Simulation summary

| Formula | Symmetry | Theory | Result |
|---|---|---|---|
| Na3PuBr6 | R3 | r²SCAN+rVV10 | Pu spin moment magnitude (with SOC) 4.63 μB; total spin magnetic moment with spin-orbit coupling 4.86 μB per formula unit |
| RbKPuBr6 | Cc | r²SCAN+U | Pu spin moment magnitude (with SOC) 3.83 μB; total spin magnetic moment with spin-orbit coupling 3.87 μB per formula unit |
| KTlCuBr4 | P-1 | r²SCAN+U+rVV10 | Cu spin moment magnitude (with SOC) 0.42 μB |
| AmGeO | R-3m | DFT-r2SCAN | Am spin moment magnitude (with SOC) 5.35 μB |
| VCuSn4 | P4/mcc | DFT-r2SCAN | V spin moment magnitude (with SOC) 1.76 μB |
| Cd3PuO6 | P-1 | r²SCAN+U | Pu spin moment magnitude (with SOC) 1.86 μB |
| TaVPt6 | P4/mmm | DFT-r2SCAN | V spin moment magnitude (with SOC) 2.00 μB; total spin magnetic moment with spin-orbit coupling 2.19 μB per formula unit |
| WFe2Be | Fm-3m | DFT-r2SCAN | Fe spin moment magnitude (with SOC) 1.98 μB |
| ScHf2TaCo8 | R3m | DFT-r2SCAN | Sc spin moment magnitude (with SOC) 0.27 μB; Hf spin moment magnitude (with SOC) 0.27 μB; Ta spin moment magnitude (with SOC) 0.31 μB; Co spin moment magnitude (with SOC) 1.36 μB; total spin magnetic moment with spin-orbit coupling 8.28 μB per formula unit |
| AcNpO4 | C2/c | DFT-r2SCAN | Np spin moment magnitude (with SOC) 1.64 μB; total spin magnetic moment with spin-orbit coupling 1.87 μB per formula unit |
| AgMgPuCl6 | P-31c | r²SCAN+U | Pu spin moment magnitude (with SOC) 4.56 μB; total spin magnetic moment with spin-orbit coupling 4.86 μB per formula unit |
| Cs3WF8 | I-42m | r²SCAN+U | W spin moment magnitude (with SOC) 0.51 μB; total spin magnetic moment with spin-orbit coupling 0.99 μB per formula unit |
| LiPuAs2 | Pm | DFT-r2SCAN | Pu spin moment magnitude (with SOC) 4.58 μB |
| Rb2USe2Br2 | I4/mmm | r²SCAN+rVV10 | U spin moment magnitude (with SOC) 1.81 μB |
| In2NpBr4Cl2 | C2/m | r²SCAN+rVV10 | Np spin moment magnitude (with SOC) 2.72 μB; total spin magnetic moment with spin-orbit coupling 2.87 μB per formula unit |
| Yb2NiIrO6 | C2/m | r²SCAN+U | Yb spin moment magnitude (with SOC) 0.67 μB; Ni spin moment magnitude (with SOC) 1.64 μB; Ir spin moment magnitude (with SOC) 0.47 μB; total spin magnetic moment with spin-orbit coupling 0.57 μB per formula unit |
| La2CoPt3As4 | P-4m2 | DFT-r2SCAN | Co spin moment magnitude (with SOC) 1.67 μB; total spin magnetic moment with spin-orbit coupling 1.50 μB per formula unit |
| TiMnCoPt | Pmmm | DFT-r2SCAN | Ti spin moment magnitude (with SOC) 0.69 μB; Mn spin moment magnitude (with SOC) 3.55 μB; Co spin moment magnitude (with SOC) 1.55 μB; total spin magnetic moment with spin-orbit coupling 4.16 μB per formula unit |
| Li2CoSnO4 | C2 | r²SCAN+U | Co spin moment magnitude (with SOC) 2.58 μB |
| CsTlRhF6 | P312 | DFT-r2SCAN | Rh spin moment magnitude (with SOC) 0.39 μB |
| Tl2Ag2MnO6 | C2/m | DFT-r2SCAN | Mn spin moment magnitude (with SOC) 2.54 μB |
| TiAuZn4 | P6/mmm | DFT-r2SCAN | Ti spin moment magnitude (with SOC) 0.40 μB |
| Fe2Pt5Ge | Pbam | DFT-r2SCAN | Fe spin moment magnitude (with SOC) 3.38 μB |
| Ac3Ru2O10 | C2/m | DFT-r2SCAN | Ru spin moment magnitude (with SOC) 0.96 μB |